First-principles data

compound & space group & functional & result \\
\hline
Na2SeI4 & I4/mmm & SevenNet-0 (machine-learned potential) & unit cell volume 535.9 Å³; number of formula units Z 2; volume per atom 38.28 Å³ \\
InIr$_4$Sc$_5$ & P4/mmm & PBEsol & unit cell volume 175.4 Å³; number of formula units Z 1; volume per atom 17.54 Å³ \\
InAuNi$_2$ & P6mm & r²SCAN & unit cell volume 195.3 Å³; number of atoms in the cell 12 \\
SiGe5 & P63mc & PBEsol & unit cell volume 267.0 Å³; number of atoms in the cell 12 \\
NaTl2F3 & Immm & r²SCAN+rVV10 & unit cell volume (Z = 2) 211.8 Å³ \\
Zn$_2$BaO$_3$ & Cmc2$_1$ & r²SCAN & unit cell volume 357.4 Å³; number of formula units Z 4 \\
In$_3$Ni$_2$Zr & P6/mmm & r²SCAN+rVV10 & unit cell volume 108.9 Å³; number of atoms in the cell 6 \\
Fe$_3$Cr$_2$O$_8$ & Cmce & PBE+U & unit cell volume (52 atoms) 594.4 Å³ \\